Q: What does r2SCAN give for the 119Sn Mössbauer spectrum of Ca5SnS6 (C2/m)?
A: The Sn Mössbauer isomer shift with respect to CaSnO$_3$ or SnO$_2$ is 4.14 mm/s, the Mössbauer quadrupole splitting of tin is -0.03 mm/s, the EFG V$_{zz}$ (Sn) is 0.41 ×10²¹ V/m² and the EFG asymmetry parameter η at the Sn site is 0.01.